When KInW2O8 (R-3) is calculated with DFT (r2SCAN), the conventional cell volume (hexagonal axes, 36 atoms) is 581.8 Å³.
We ran r2SCANh on TlZr2O5F (Cm) and found that its cell volume is 217.4 Å³, its number of atoms in the cell is 18 and its volume per atom is 12.08 Å³.
We ran DFT (LDA) on MgCdSe2 (I4_1/amd, No. 141) and found that its unit cell volume is 336.0 Å³ and its number of formula units Z is 4.
When Ti2CN4 (P-3m1, No. 164) is calculated with r2SCAN+SOC, the unit cell volume (Z = 1) is 73.36 Å³ and the volume per atom is 10.48 Å³.